DFT results

Task: estimate the r²SCAN+rVV10 result for triclinic Hg2NpO4 (space group P-1).
Answer: bulk modulus 55 GPa

Q: What does r2SCAN give for tetragonal La2RuIrP2O2 (space group P-4m2)?
A: The nearest-neighbour Ir–P distance is 2.34 angstrom, the nearest-neighbour Ru–P distance is 2.34 angstrom and the nearest-neighbour La–O distance is 2.37 angstrom.

Task: estimate the r2SCAN result for orthorhombic YMg3Au2 (space group Pmc2_1).
Answer: ε″ (interband, 0.5 eV) 107, ε″ (interband, 0.75 eV) 65, ε″ (interband, 1 eV) 38, ε″ (interband, 1.25 eV) 31, ε″ (interband, 1.5 eV) 26 and ε″ (interband, 2 eV) 17

Task: estimate the BLYP result for a neutral oxygen vacancy defect (Va_O) (site 3 of 3) in monoclinic ScVP2O8 (space group C2/m) (36-atom cell, μi = μi(pure element)) (remark: doubtful: it includes the strain energy of another functional's geometry).
Answer: E_form 4.61 eV

Q: What does r²SCAN+D3(BJ) give for monoclinic YLu2F3Br6 (space group C2/m) (-1% uniaxial strain parallel to [001])?
A: The average volume per atom is 27.7 Å³/atom.

Q: What does r²SCAN+rVV10 give for monoclinic KHg2F6 (space group C2/m)?
A: The Hg 5d PDOS at EF (states/eV/Hg atom) is 0.47 and the F 2p PDOS at EF (states/eV/F atom) is 0.27.

Q: What does HSE06 give for the (01-11) facet of trigonal Ce2N2Se (space group P-3m1) (N termination above Ce, from the bulk band edges)?
A: The surface electron affinity χ is 3.42 eV.

Task: estimate the r2SCAN result for tetragonal HfCrSi (space group P4/nmm).
Answer: Cr quadrupolar coupling constant CQ (absolute value) 2.95 MHz, Cr NQR frequency ν_NQR (highest line) 1.48 MHz, Vzz(Si) 0.28 ×10²¹ V/m² and η of the EFG at Si 0.00

Q: What does r2SCAN give for trigonal KBiTeO6 (space group P312)?
A: The O quadrupolar coupling constant CQ (absolute value) is 6.91 MHz and the O NQR frequency ν_NQR (highest line) is 1.83 MHz.

Q: What does HSE06 give for a neutral ruthenium antisite on the platinum site (RuPt) in tetragonal HfRuPtSi2 (space group I-4m2) (45-atom cell, μi = μi(pure element)) (remark: doubtful: it includes the strain energy of another functional's geometry)?
A: The E_form is 0.08 eV.

Task: estimate the r2SCAN result for tetragonal ZrPd2Pt (space group P4/mmm).
Answer: formation energy per atom -0.94 eV per atom

Q: What does r2SCAN give for the (001) facet of tetragonal Sc4Pd3Zn (space group P4/mmm) (Zn termination above Sc and, on the other side, Sc termination above Pd, Sc, Pd, Sc and Pd)?
A: The average surface energy is 1.62 J/m2 and the average of the principal surface stresses (mean of both faces, tension positive) is 1.6 N/m.